DFT results

r2SCAN+rVV10 with HSE06 band edges gives Fm-3m ZrC(100) on Pm-3m CsPbF3(100) (remark: this method failed a lab check: a barrier's change between two metals on one substrate) a φ$_{Bn}$ of 1.43 eV and a φ$_{Bp}$ of 1.33 eV.
r2SCAN with HSE06 band edges predicts that V2C on AlN(10-10) (remark: this method failed its lab check) has a φ$_{Bn}$ of 1.99 eV and a φ$_{Bp}$ of 3.62 eV.
r2SCAN with HSE06 band edges predicts that a Pd$_{2}$Si/ZnO(10-10) Schottky junction (remark: this method failed its lab check) has a φ$_{Bn}$ of -0.23 eV and a φ$_{Bp}$ of 2.73 eV.
r2SCAN+rVV10 with HSE06 band edges predicts that Fm-3m LaBi(100) on Pm-3m BaSnO3(100) (remark: this method failed a lab check: a barrier's change between two metals on one substrate) has a φ$_{Bn}$ of -0.416 eV and a φ$_{Bp}$ of 3.00 eV.
r2SCAN with HSE06 band edges predicts that a TaRh$_{3}$/6H-SiC(000-1) Schottky junction (remark: this method failed its lab check) has a φ$_{Bn}$ of 0.82 eV and a φ$_{Bp}$ of 2.09 eV.
r2SCAN+rVV10 with HSE06 band edges gives Cr(100)/1L GaSe (remark: the sheet didn't stay whole; this method failed a lab check: a barrier's change between two contacts, against spectra) a φ$_{Bn}$ of 1.681 eV and a φ$_{Bp}$ of 1.307 eV.
r2SCAN+rVV10 with HSE06 band edges predicts that InSbS$_{3}$(001) covered by Nb$_{3}$Te(100) (remark: this method failed a lab check: a barrier's change between two metals on one substrate) has a φ$_{Bn}$ of 0.26 eV and a φ$_{Bp}$ of 1.89 eV.
r2SCAN with HSE06 band edges gives an Al/AlGaAs$_{2}$(110) Schottky junction (remark: this method failed a lab check: a barrier's change between two contacts on one III–V crystal; this method failed a lab check: a barrier's change between two nitrides or other such compounds on Si or Ge) a φ$_{Bn}$ of 0.883 eV and a φ$_{Bp}$ of 0.856 eV.
HSE06 gives NiSi$_{2}$(110)/Si(110) junction with Pd replacing Ni at the interface (1.59×10¹⁴ per cm²) (remark: another sort of site lies lower; an idealized interface; the same calculation in r2SCAN failed its lab check) an electron Schottky barrier height of 0.48 eV and a valence-band Schottky barrier of 0.67 eV.
r2SCAN+rVV10 with HSE06 band edges gives fluorite-structured SrF$_{2}$(111) with a TiAl(101) overlayer a φ$_{Bn}$ of 2.86 eV.
r2SCAN with HSE06 band edges predicts that a Pt$_{2}$Si/GaAs(110) Schottky junction (remark: this method failed a lab check: a barrier's change between two contacts on one III–V crystal; this method failed a lab check: a barrier's change between two nitrides or other such compounds on Si or Ge) has a φ$_{Bn}$ of 0.73 eV and a φ$_{Bp}$ of 0.49 eV.
r2SCAN+rVV10 with HSE06 band edges predicts that monolayer PtS2 on Os(0001) (remark: this method failed a lab check: a barrier's change between two contacts, against spectra) has a φ$_{Bn}$ of 1.27 eV and a φ$_{Bp}$ of 1.38 eV.
r2SCAN+rVV10 with HSE06 band edges predicts that Li$_{3}$TaO$_{4}$(001) covered by ZrSi$_{2}$(010) (remark: this method failed a lab check: a barrier's change between two metals on one substrate) has a φ$_{Bn}$ of 1.54 eV and a φ$_{Bp}$ of 4.62 eV.
r2SCAN+rVV10 with HSE06 band edges gives MnSe(100) covered by ZrW$_{2}$(100) (remark: this method failed a lab check: a barrier's change between two metals on one substrate) a φ$_{Bn}$ of 1.13 eV and a φ$_{Bp}$ of 1.06 eV.
HSE06 predicts that B in place of Ge at the interface of TiGe2(010) on Ge(001) (1.24×10¹⁴ per cm²) (remark: another sort of site lies lower; an idealized interface; the same calculation in r2SCAN failed its lab check) has an electron Schottky barrier height of 0.57 eV and a valence-band Schottky barrier of 0.18 eV.
r2SCAN+rVV10 with HSE06 band edges gives SiC$_{2}$N$_{4}$(110) covered by Nb(110) (remark: this method failed a lab check: a barrier's change between two metals on one substrate) a φ$_{Bn}$ of 2.66 eV and a φ$_{Bp}$ of 2.91 eV.
r2SCAN+rVV10 with HSE06 band edges gives wurtzite-structured AlN(11−20) with an Al(111) overlayer a φ$_{Bn}$ of 2.32 eV. When Al on AlN is measured, the Schottky barrier for electrons is 1.76 eV (film).
r2SCAN with HSE06 band edges predicts that an YCu$_{5}$/AlN(000-1) Schottky junction (remark: this method failed its lab check) has a φ$_{Bn}$ of 2.40 eV and a φ$_{Bp}$ of 3.21 eV.
r2SCAN+rVV10 with HSE06 band edges predicts that X1 oxyorthosilicate-structured La$_{2}$SiO$_{5}$(100) with a Mo(110) overlayer has a φ$_{Bn}$ of 2.19 eV.
r2SCAN+rVV10 with HSE06 band edges gives Pd(111) on LiNbO3(11−20) (lithium niobate structure) a φ$_{Bn}$ of 1.37 eV.
r2SCAN with hybrid band edges predicts that amorphous Al0.6Hf0.4O1.7 on 4H-SiC (remark: a learned potential made the glass; this method failed a lab check: barrier for electrons) has an electron barrier height of 0.945 eV.
r2SCAN+rVV10 with HSE06 band edges predicts that BaAgSb(10-10) covered by cubic TaN(100) (remark: this method failed a lab check: a barrier's change between two metals on one substrate) has a φ$_{Bn}$ of 0.138 eV and a φ$_{Bp}$ of 0.217 eV.
r2SCAN with HSE06 band edges gives a Ti$_{2}$AlC/AlGaN$_{2}$(10-10) Schottky junction (remark: this method failed its lab check) a φ$_{Bn}$ of 1.40 eV and a φ$_{Bp}$ of 2.78 eV.
r2SCAN predicts that interfacial arsenic impurity on silicon lattice sites, TiN(001) on Si(001) (1.35×10¹⁴ per cm²) (remark: an idealized interface; this method failed its lab check) has an electron Schottky barrier height of 0.30 eV and a valence-band Schottky barrier of 0.48 eV.